r²SCAN+rVV10 run on amorphous Si56Al35Zr9 oxynitride with 34% N (remark: a learned potential made the glass) finished: Cahill-Pohl minimum thermal conductivity at 300 K = 1.3 W m⁻¹ K⁻¹, Cahill-Pohl lower limit to the thermal conductivity at high T = 1.7 W m⁻¹ K⁻¹, longitudinal sound velocity = 7.64 km s⁻¹, shear wave velocity = 4.34 km s⁻¹